Calculated properties

MoTaTiSi6 [P2, no. 3] was studied in r2SCAN, where its unit cell volume equals 125.2 Å³, its number of formula units Z equals 1 and its volume per atom equals 13.91 Å³. Tl3CsTe2 [Immm, no. 71] was studied in r2SCAN+rVV10, where its unit-cell volume (24 atoms) equals 942.7 Å³. Within HSE06, Al4NiLaGe2 [R-3m, no. 166] is found to have a volume of the conventional unit cell (hexagonal axes, Z = 3) of 467.1 Å³. Sc3RbK2Te6 [Cm, no. 8] was studied in r2SCAN, where its unit cell volume (24 atoms) equals 800.9 Å³. Within r2SCAN, CrCa3N4 [Pmn21, no. 31] is found to have a cell volume (Z = 2) of 247.5 Å³ and a volume per atom of 15.47 Å³. Within r2SCAN+rVV10, Bi4Sn2GaAg [Cm, no. 8] is found to have a cell volume (160 atoms) of 4922 Å³. chalcopyrite SnMgAs2 was studied in PBE, where its volume of the unit cell equals 457.3 Å³ and its number of formula units Z equals 4. Within r2SCAN, Te2SO4F6 [P212121, no. 19] is found to have a unit cell volume (Z = 4) of 794.6 Å³.